Simulation summary

tetragonal Cu2AuAsSe4 (I-42m) by PBEsol => unit cell volume 354.9 Å³, number of atoms in the cell 16
monoclinic Li2SnSe3 (lithium tin selenide) (Cc) by r2SCAN+rVV10 => unit cell volume 605.5 Å³, number of atoms in the cell 24
pyrite-type SiP2 (Pa-3) by r2SCAN0 => conventional cell volume 184.0 Å³, number of atoms in the cell 12
tetragonal intermetallic Ta5Nb4Pd (P4/mmm) by SevenNet-0 (machine-learned potential) => unit cell volume 179.6 Å³, number of atoms in the cell 10, volume per atom 17.96 Å³
hexagonal Ge2NbN2 (P63/mmc) by r²SCAN => volume of the unit cell 131.6 Å³, number of formula units Z 2, volume per atom 13.16 Å³
cubic Sr4PdSe3 (strontium palladium selenide) (Pm-3m) by r2SCAN+rVV10 => unit cell volume (Z = 1) 241.4 Å³, volume per atom 30.17 Å³
rhombohedral In2Al5As4Sb3 (R3m) by PBEsol => unit-cell volume (hexagonal axes) 1135 Å³, number of atoms in the cell 42
MgSnP2 (I-42d) by PET-OMAD-S (machine-learned potential) => cell volume V (Z = 4) 397.1 Å³
triclinic ScInSiGeO7 (P1) by WC => conventional cell volume (11 atoms) 135.0 Å³, volume per atom 12.27 Å³
monoclinic Al2Si2O7 (P21/c) by r²SCAN => volume of the unit cell 228.8 Å³, number of formula units Z 2, volume per atom 10.40 Å³
tetragonal Mn4Ir2Zn2C (manganese iridium zinc carbide) (P4/mmm) by r²SCAN => conventional cell volume (9 atoms) 116.5 Å³
LaY4 (I4/m) by r²SCAN => volume of the unit cell (Z = 2) 343.9 Å³
tetragonal K2Ba3Zr2Nb14O23F2 (I4/mmm) by r²SCAN => volume of the conventional unit cell (Z = 2) 1260 Å³
triclinic BaBi2F12 (barium bismuth fluoride) (P1) by r2SCAN+rVV10 => volume of the unit cell (15 atoms) 230.7 Å³, volume per atom 15.38 Å³
c-trizirconium tetranitride by r²SCAN => unit cell volume 311.1 Å³, number of atoms in the cell 28
rhombohedral Ta2Nb2C3 (tantalum niobium carbide) (R3m) by PET-MAD-S 1.6 (machine-learned potential) => unit cell volume (hexagonal axes) 261.2 Å³, number of formula units Z 3